According to DFT (r2SCAN), ZrIrCu (Cmcm) has an average net Bader charge per Zr atom of 1.72 e, an average net Bader charge per Ir atom of -1.64 e and an average net Bader charge per Cu atom of -0.09 e.
According to DFT (r2SCAN), Cs$_{2}$CoPu$_{3}$O$_{12}$ (R-3m) has an average volume per atom of 16.9 Å3/atom.
According to r2SCAN+D3(BJ), HfSn$_{3}$S$_{3}$Se$_{5}$ (P3m1) (uniaxial [11-20] strain of +1.5%) has a lowest ω$_{opt}$(Γ) (< 0 if imaginary) of 14.32 cm-1.
According to r2SCAN shifted to the HSE06 gap, SrPbBi$_{2}$TiNb$_{2}$O$_{12}$ (I4mm) has a computed onset–gap separation (E$_{onset}$ − E$_{gap}$) of 1.46 eV, a direct optical absorption onset E$_{onset}$ at 10 μm⁻¹ of 4.35 eV, an absorption coefficient at 589 nm from direct transitions of 0.00 per μm and a theoretical maximum power conversion efficiency of a 0.5 μm thick solar cell from direct absorption of 0.3 %.
At the DFT (r2SCAN) level, BaAg$_{3}$ (Pmmn) shows a real permittivity ε′ at 633 nm of -9.7 and an imaginary part of the dielectric constant at a wavelength of 633 nm of 10.
At the DFT (r2SCAN) level, MgZnO$_{2}$ (P3m1) shows an average volume of magnesium atoms by Bader partitioning of 5.0 Å3, an average volume of zinc atoms by Bader partitioning of 10.6 Å3 and an average volume of oxygen atoms by Bader partitioning of 15.8 Å3.
According to r2SCAN+rVV10, C6H6Br3N (P21/m) has an effective mass m$_{n}$* for electrons 6° away from the a axis of 2.0 m₀, an electron m* (∥ b) of 3.0 m₀ and an electron effective mass at 6° from c* of 20 m₀.
At the r2SCAN+rVV10 level, Ba$_{3}$Sn$_{4}$P$_{6}$ (P2$_{1}$/m) shows a distance to the convex hull of 28 meV/atom, a cohesive energy (E$_{coh}$) of 3.90 eV atom⁻¹, a crystal density of 4.76 g/cm3 and a formation energy per atom including spin-orbit coupling of -0.684 eV atom⁻¹.
At the PBEsol+DMFT at 600 K with a fixed double counting, paramagnetic level, Mn$_{5}$Co$_{3}$ (Cmmm) shows a band gap of the paramagnetic state from DMFT of 0.0 eV, a maximum root-mean-square z component of the instantaneous local moment in DMFT of 3.47 μ_B and a DMFT local moment m$_{loc}$ on long timescales of 3.23 μ_B.
At the SevenNet-l3i5 (machine-learned potential) level, Hf substituting for Y (next to 3 N) in Y8CN3 (R-3m) (1 in 32) shows a ΔE$_{sub}$ of 0.07 eV.
According to DFT (r2SCAN), Sc$_{8}$PTe$_{4}$S$_{3}$ (R-3m) has a reflectance at 450 nm of 25 %, a reflectance at 550 nm of 37 %, a reflectance at 633 nm of 43 % and a reflectance at 650 nm of 42 %.
At the HSE06 with spin–orbit coupling level, holes in Ge$_{4}$Se$_{3}$S (P-1) shows a Seebeck coefficient S at T = 600 K and doping concentration 1e+18 cm⁻³ of 644 uV/K, a Seebeck coefficient S at T = 600 K and doping concentration 1e+19 cm⁻³ of 447 uV/K, a Seebeck coefficient S at T = 600 K and doping concentration 1e+20 cm⁻³ of 258 uV/K and a Seebeck coefficient S at T = 600 K and doping concentration 1e+21 cm⁻³ of 102 uV/K.
According to an optimally tuned hybrid (PBE-based), 4H-PbI2 (P63mc) has a tuned percentage of short-range HF exchange of 36.8 % and a spatial spread of the Wannier orbital on which the hybrid functional is tuned of 3.57 Å².
At the DFT (r2SCAN) level, Y3SnSe2 (C2/c) shows a hyperbolic window width ΔE of 0.00 eV, a C* of 2, a lightness L* of 65.8, an a* (CIE 1976 L*a*b*) of -1, a CIE 1976 colour parameter b* of -1 and a smallest eigenvalue of the plasma frequency tensor of 3.64 eV.
At the hybrid DFT (HSE06) level, CuAl2(SeO3)4 (P21/c) shows a computed monolayer bandgap E$_{g}$ of 4.25 eV.
As measured, In2CrS4 (spinel, Fd-3m) has a density of 4.58 g/cm³ (X-ray density). At the DFT (r2SCAN) level, In2CrS4 (Imma) shows a rigidity modulus of 24.0 GPa, an elastic modulus (E) of 64.9 GPa, a Poisson's ratio ν of 0.35, a crystal density of 4.45 g/cm3, a K of 73.2 GPa and a universal anisotropy factor A$_{U}$ of 1.4.
At the r2SCAN+rVV10 level, In3GaSb4 (I-42m) shows a formation energy of -0.20 eV atom⁻¹.
At the r2SCAN+rVV10 level, melt-quenched amorphous SiO$_{2}$-Li$_{2}$O-MgO (18.8 mol% MgO and 10.5 mol% Li$_{2}$O, balance SiO$_{2}$) (remark: a learned potential made the glass) shows a mass per unit volume of 2.429 g/cm3, an elastic modulus (E) of 73.420 GPa, an avg. CN of cations of 4.058, a mean bond length of 1.767 angstrom and a formation energy per atom of -2.895 eV atom⁻¹.
According to r2SCAN+U, Ba$_{2}$LaWO$_{6}$ (P2$_{1}$/c) has a bulk modulus B$_{0}$ of 129 GPa.
At the PET-OMAD-S (machine-learned potential) level, B4P3Bi (I-42m) shows an average volume per atom of 13.2 Å3/atom.
At the DFT (r2SCAN) level, sanbornite (BaSi$_{2}$O$_{5}$) shows a stiffness matrix element C$_{11}$ of 106 GPa, a stiffness matrix element C$_{12}$ of 36.3 GPa, a stiffness matrix element C$_{13}$ of 39.8 GPa, a stiffness matrix element C$_{22}$ of 144 GPa, a stiffness matrix element C$_{23}$ of 20.9 GPa and a stiffness matrix element C$_{33}$ of 86.3 GPa.
At the HSE06 with spin–orbit coupling level, the Ge/Sn$_{0.03125}$Ge$_{0.96875}$ heterojunction, pseudomorphic on Ge(001) shows a conduction band offset ΔE$_{c}$ (positive if lower in Ge) of -0.0348 eV, a valence band offset ΔE$_{v}$ (positive if lower in Sn0.03125Ge0.96875) of -0.0669 eV, a computed energy gap of Ge of 0.716 eV and a computed energy gap of Sn0.03125Ge0.96875 of 0.614 eV.
In experiments on CsMnCl3 (R-3m), the density is 3.49 g/cm³ (CsMnCl3 I (rhombohedral, 9-layer), X-ray density). At the r2SCAN+U+rVV10 level, CsMnCl3 (R-3m) shows a distance to the convex hull of 0.0 meV/atom and a crystal density of 3.55 g/cm3.
At the DFT (r2SCAN) level, Al2AsSb (R3m) (remark: without LO-TO splitting) shows a highest optical phonon frequency at Γ of 361 cm-1.